Compound, Space group, System, Method, Remark, Result
Ga2 Mn1 Ti8, "Immm, orthorhombic", -, r²SCAN, -, slope of ln(magnetic moment) vs. ln(volume) 3.95; bulk modulus 106 GPa
Ir6 Sc1 Y5, "Cmmm, orthorhombic", -, r²SCAN, -, average net Bader charge per Y atom 1.69 e; average net Bader charge per Sc atom 1.65 e; average net Bader charge per Ir atom -1.68 e
Au2 O4 Sr3, "C2/m, monoclinic", -, r²SCAN, -, volume per atom 17.9 Å³/atom
Mo6RuAg, Pm-3, -, GGA-PBEsol, -, volume per atom 15.2 Å³/atom
vacancy-ordered double perovskite Cs2SnCl6, -, at T = 300 K, r2SCAN+rVV10, -, frequency at 50% cumulative lattice thermal conductivity 29 cm⁻¹; frequency at 90% cumulative lattice thermal conductivity 63 cm⁻¹
B2 Ca1 Co2 N1, "I4/mmm, tetragonal", -, r²SCAN, -, unscreened free-electron (Drude) plasma energy 3.17 eV; unscreened plasma energy (minimum over polarisation directions) 1.98 eV; lowest-energy plasmon 14.20 eV; −ε′/ε″ (633 nm) 0.04; solar-weighted absorptance of an optically thick sample 45 %; luminous transmittance of a 10 nm thick film 27 %
B1 Te1 Zr2, "P63/mmc, hexagonal", -, GGA-PBEsol, -, electron-phonon resistivity at 300 K 35.1 μΩ·cm
H6 Rb3 Rh1, "Fm-3m, cubic", -, HSE06+BSE, -, RI at 589 nm (incl. excitons) 1.998
ordered Sn0.5Ge0.5O2, "Cmmm, orthorhombic", tin-site antimony (Sb_Sn), HSE, -, (1+/0) defect level above the top of the valence band 2.95 eV; (1+/0) defect level below the bottom of the conduction band 0.02 eV
Al1 Bi2 Cr1 O6, "R3, rhombohedral", -, r²SCAN, -, lowest zone-center optical phonon frequency (negative if imaginary) 79.72 cm⁻¹
Al2 Cr3 Cu1 S8, "R3m, rhombohedral", -, r²SCAN, -, hole effective mass in the ab plane 1.6 m_e; m_h* (∥ c) 2.9 m_e
Ir1 Ni1 Zn2, "P4/mmm, tetragonal", -, r²SCAN, -, Re(ε) at 633 nm -3.7; ε″(633 nm) 23
Mn4SiO4(TeO3)Cl2, P21/m, -, r2SCAN+U+rVV10, -, average Bader volume of Mn 10.7 Å^3; average Bader volume of Si 2.8 Å^3; average Bader volume of O 13.9 Å^3; average Bader volume of Te 19.9 Å^3; average Bader volume of Cl 28.4 Å^3
Ni9 Sb2 Ti1, "P4/mmm, tetragonal", -, r²SCAN, -, reflectance (λ = 450 nm) 56 %; reflectance (λ = 550 nm) 56 %; reflectance (λ = 633 nm) 62 %; reflectance (λ = 650 nm) 63 %
Ga1 Ta2, "I4/mcm, tetragonal", -, r²SCAN, -, calculated density 14.26 g/cm3; decomposition energy ΔE_d (compound minus competing phases) -3 meV per atom; crystal binding energy relative to isolated atoms 6.56 eV per atom; electronic DOS g(E_F) 0.46 per eV per atom
KLuBeSe3, Cmcm, -, r2SCAN+rVV10, -, heat of formation -1.60 eV per atom
B1 In1 N2, "P-4m2, tetragonal", under uniaxial strain of +1.5% in the [001] direction, GGA-PBEsol, -, energy difference ΔE with respect to the unstrained lattice 2.213 meV per atom; uniaxial stress (tension positive) 5.028 GPa
LaNi2As2, I4/mmm, -1.5% biaxial strain in the (001) plane, r2SCAN-L, -, volume per atom 17.5 Å³/atom
Sr3CaSe8, P2, "+2.4% uniaxial strain along [001], other dimensions held", GGA-PBEsol, -, lowest zone-center optical phonon frequency (negative if imaginary) 49.51 cm⁻¹
Na3ReCl7, Cm, -, r2SCAN+rVV10, -, V_zz at the Re nucleus 6.01 ×10²¹ V/m²; EFG asymmetry parameter η at the Re site 0.08; absolute value of eQV_zz/h at the rhenium nucleus 282 MHz; highest nuclear quadrupole resonance frequency of rhenium 84.4 MHz
MgIn2Te4, R-3m, -, HSE, -, theoretical bandgap 0.95 eV
MgIr4Zn2Ge, P4/mmm, -, r²SCAN, -, perceptual lightness L* 73; a* value 0.00; CIELAB b* -2; C* (CIELAB color) 2
Ga1 Nb2 S4, "Imm2, orthorhombic", -, r²SCAN, -, shortest Nb–S bond length 2.47 Å; shortest Ga–S bond length 2.80 Å
Au4 Ca2 In1 Zn3, "P-4m2, tetragonal", -, r²SCAN, -, absorptive part of the interband relative permittivity at 3 eV 4.2; absorptive part of the interband relative permittivity at 5 eV 5.4
Al3 O4, "P-3, trigonal", -, r²SCAN, -, net magnetic moment μ 0.00 Bohr magnetons per atom
"film of largely disordered Mg on Al2O3, interfacial oxygen 7 nm⁻²", -, -, r2SCAN with HSE06 band edges, a learned potential made the glass; doubtful, Schottky barrier Φ_p 5.238 eV
Ca1 In4 Ru1, "Pmma, orthorhombic", -, r²SCAN, -, unscreened free-electron (Drude) plasma energy 3.36 eV; unscreened plasma energy (minimum over polarisation directions) 2.63 eV; lowest-energy plasmon 12.23 eV; solar-weighted absorptance of an optically thick sample 45 %; luminous transmittance of a 10 nm thick film 18 %; hyperbolic bandwidth 0.00 eV
Au1 Pd4 Pt2, "C2/m, monoclinic", -, r²SCAN, -, average net Bader charge per Pd atom 0.09 e; average net Bader charge per Pt atom -0.12 e; average net Bader charge per Au atom -0.12 e
C28H34N4O2, "P-1, triclinic", -, r2SCAN+rVV10, -, stiffness matrix element C45 0.6 GPa; stiffness matrix element C46 1.8 GPa; stiffness matrix element C56 0.4 GPa
Ga4Se3S, P3m1, -, r2SCAN+D3(BJ), -, theoretical lowest direct band-gap energy E_dir 1.534 eV
hexagonal perovskite Ba5Ta4O15, -, oxygen interstitial (O_i), HSE, further charges may be stable, (4+/3+) defect level above the top of the valence band 0.01 eV; (4+/3+) defect level below the bottom of the conduction band 4.52 eV; (3+/2+) defect level above the top of the valence band 0.48 eV; (3+/2+) defect level below the bottom of the conduction band 4.05 eV; (2+/0) defect level above the top of the valence band 1.11 eV; (2+/0) defect level below the bottom of the conduction band 3.42 eV
CsCl-type DyMg (100), -, "terminated by Mg over Dy and, on the other side, terminated by Dy over Mg", r²SCAN, -, average surface formation energy 1.03 J m-2; mean tensile surface stress τ (in-plane average) 1.4 N/m